ordered BeTe0.6Se0.4 (I-4m2) (at T = 600 K) was studied in r2SCAN meta-GGA, where its third-order force as a percentage of the second-order force for classical thermal displacements equals 23, its four-phonon percentage of the total scattering rate of heat-carrying phonons equals 15 and its percentage of κ_lat carried by phonon coherences equals 1.

The Sn 3d core level of β-SnS (Cmcm) (reference: white tin, in space group 141) was studied in r2SCAN meta-GGA, where its VBM-referenced binding energy (BE) equals 485.81 eV, its core-level binding energy shift equals 0.91 eV, its initial-state contribution to the core-level shift equals 0.11 eV and its relaxation contribution to the binding energy shift equals 0.80 eV.

Within r2SCAN meta-GGA, Ti6SnSb (Pm-3) (remark: metallic, and in good metals electrons carry most of the heat) is found to have a K/μ of 1.86, a longitudinal speed of sound of 5.67 km/s, a transverse elastic wave velocity v_t of 3.17 km/s, a Debye sound velocity v_D of 3.53 km/s, a Debye characteristic temperature of 400 K and a minimum phonon thermal conductivity of 0.97 W m⁻¹ K⁻¹.

C14H15NO3 (P21) was studied in r2SCAN+rVV10, where its compression modulus equals 12 GPa.

Within r2SCAN meta-GGA, Y4O (Pm-3m) is found to have a plasma energy ħω_p of 2.25 eV, a √⟨v_F²⟩ of 2.49 ×10⁵ m/s and an electrical resistivity times electron MFP of 26.0 ×10⁻¹⁶ Ω m².

Within r2SCAN shifted to the HSE06 gap, delafossite LaCuO2 (R-3m) is found to have a long-wavelength index of refraction of 2.03, an ion-clamped dielectric constant of 4.14, an index of refraction n for 589 nm light of 2.11, a zero-frequency electronic birefringence Δn(0) of 0.120, a 589 nm birefringence of 0.152 and an Abbe number of 17.

Within r2SCAN+rVV10, NbN(10-10) [P-6m2] on top of Zn3Mo2O9(001) [P21/m] is found to have a shortest interatomic distance across the interface of 2.01 Å and an interface dipole of -0.201 eV.

Antisite Mg on the Sr sublattice in Sr2MgH6 (P-3m1) was studied in r2SCAN with HSE06 band edges, where its charge-state transition level (2+/0) referenced to the VBM equals 1.05 eV, its charge-state transition level (2+/0) under the CBM equals 2.67 eV, its charge-state transition level (0/-) referenced to the VBM equals 3.36 eV, its charge-state transition level (0/-) under the CBM equals 0.37 eV, its charge-state transition level (-/2-) referenced to the VBM equals 3.37 eV and its charge-state transition level (-/2-) under the CBM equals 0.35 eV.

LaHfSbO5 (C2221) (NSP calculation) was studied in r2SCAN+rVV10, where its mean atomic volume equals 14.8 Å³/atom.

Within mBEEF, MnPd7 (I4/mmm) is found to have a largest atomic spin magnetic moment of 4.252 μ_B.

Within r2SCAN meta-GGA, Ca2MgBiN (P4/mmm) is found to have a G of 53.7 GPa, a Young modulus of 126 GPa, a Poisson's coefficient ν of 0.17, a D_calc of 5.12 g/cm^3, a K of 64.3 GPa and a universal anisotropy of 0.25.

SnGe11 (R3) was studied in r2SCAN meta-GGA, where its unit-cell edge length a equals 7.016 Å and its unit-cell parameter c equals 20.07 Å.

Within r2SCAN+rVV10 with HSE06 band edges, the Y2Si2O7(110) [C2/m]/RbHoS2(11-20) [R-3m] heterointerface, lattice match 2 (remark: 4f levels left out) is found to have a valence band offset ΔE_v (positive if lower in the substrate) of -1.90 eV and a conduction band offset ΔE_c (positive if lower in the substrate) of 1.56 eV.

Within HSE06 hybrid DFT, CuNbSe2 (P63mc) is found to have a theoretical energy gap of 0.27 eV.

Within r2SCAN, Reuss's bound at 300 K, MgSiAs2 (Pna21) is found to have a bulk modulus in the Reuss approximation at T = 300 K from the r2SCAN meta-GGA of 63.3 GPa.

Within HSE06 hybrid DFT, MgWO4 (C2/m) is found to have a theoretical energy gap of 5.90 eV. When MgWO4 (wolframite, P2/c) is measured, the band gap is 4.06 eV (direct, optical absorption).